crystal, space group, theory, result
Y3S4, "Pm-3m, #221", r2SCAN meta-GGA, cell volume V 164.9 Å³; number of atoms in the cell 7
LiNi5, P-62m, r2SCAN meta-GGA, cell volume V 63.49 Å³; number of atoms in the cell 6
IrCu, P4mm, DFT (PBEsol), cell volume V 77.11 Å³; number of atoms in the cell 6
LaOs4Sb12, "Im-3, #204", B3LYP, cell volume V (34 atoms) 852.0 Å³; volume per atom 25.06 Å³
Sr2N2Cl, C2/c, r2SCAN meta-GGA, cell volume V (Z = 4) 398.1 Å³
hexagonal potassium bismuthide, "P6_3/mmc, #194", PET-MAD-S 1.6 (machine-learned potential), cell volume V 347.7 Å³; number of atoms in the cell 8; volume per atom 43.46 Å³
layered perovskite Rb2MgF4, -, DFT (PBEsol), cell volume V (Z = 2) 224.9 Å³; volume per atom 16.06 Å³
Ba3Sc4O9, "R-3, #148", r2SCAN meta-GGA, "cell volume V (hexagonal axes, 48 atoms) 690.7 Å³; volume per atom 14.39 Å³"
InGaN2, "P3m1, #156", SevenNet-l3i5+D3(BJ) (machine-learned potential), cell volume V 54.35 Å³; number of formula units Z 1
β-quartz silica, -, PET-OMAD-S (machine-learned potential), cell volume V (Z = 3) 124.7 Å³; volume per atom 13.86 Å³
TiMoCN, "P-3m1, #164", DFT (PBEsol), cell volume V 80.26 Å³; number of atoms in the cell 8; volume per atom 10.03 Å³
Hg15Cd16RuO16Se16, "P1, #1", r2SCAN meta-GGA, cell volume V (64 atoms) 1371 Å³; volume per atom 21.42 Å³
CuBe2, "Fd-3m, #227", r2SCAN meta-GGA, cell volume V 211.9 Å³; number of formula units Z 8
Pb2TiSiO6, P4/mmm, SevenNet-0 (machine-learned potential), cell volume V (10 atoms) 115.9 Å³
RbScC2O6, "R-3, #148", DFT (PBEsol), "cell volume V (hexagonal axes, 30 atoms) 406.1 Å³; volume per atom 13.54 Å³"
Nb2VW2Mo4, C2/m, r2SCAN meta-GGA, cell volume V 286.0 Å³; number of atoms in the cell 18
ordered Ti3Fe2Al0.5In0.5, "I4/mmm, #139", BEEF-vdW, cell volume V (24 atoms) 351.9 Å³; volume per atom 14.66 Å³
Ru2Cu7Al3, "I-4m2, #119", DFT (PBEsol), cell volume V (Z = 2) 296.3 Å³
LiRuSi, "P4/nmm, #129", r2SCAN meta-GGA, cell volume V (6 atoms) 102.0 Å³
GeSi15, "P1, #1", r2SCAN meta-GGA, cell volume V 649.9 Å³; number of formula units Z 2
MgLaZn2In, "I-4m2, #119", PET-OMat-S (machine-learned potential), cell volume V 229.0 Å³; number of atoms in the cell 10; volume per atom 22.90 Å³
Pd2Ni4ZnCd5, I4/mmm, optB88-vdW, cell volume V (24 atoms) 376.8 Å³
SrAg2GeS3Se, "P2_1, #4", r2SCAN meta-GGA, cell volume V 375.1 Å³; number of atoms in the cell 16; volume per atom 23.44 Å³
NbVP2, "Imm2, #44", PET-MAD-S 1.6 (machine-learned potential), cell volume V (8 atoms) 117.2 Å³
Co2Ni3Cu, "Cm, #8", MACE-MPA-0 (machine-learned potential), cell volume V 133.3 Å³; number of formula units Z 2; volume per atom 11.11 Å³
ordered Ba0.5Sr0.5S0.25Se0.75, "Pmmm, #47", PET-MAD-S 1.6 (machine-learned potential), cell volume V (8 atoms) 263.7 Å³
CaMgGe, "P4/nmm, #129", r2SCAN meta-GGA, cell volume V 141.4 Å³; number of atoms in the cell 6
ordered Hg0.75Zn0.25Se0.5Te0.25S0.25, "Pm, #6", Stillinger-Weber (force field), cell volume V (8 atoms) 216.9 Å³
CaHf(AsO4)2, "I-4m2, #119", r2SCAN meta-GGA, cell volume V 293.8 Å³; number of atoms in the cell 24
Pd5CuP, "P4/mmm, #123", r2SCAN meta-GGA, cell volume V 101.8 Å³; number of atoms in the cell 7
K5CuO2Te, "P4/mmm, #123", r2SCAN meta-GGA, cell volume V 258.9 Å³; number of atoms in the cell 9
GaScO3, "P6_3/mmc, #194", DFT (PBEsol), cell volume V (Z = 2) 115.7 Å³; volume per atom 11.57 Å³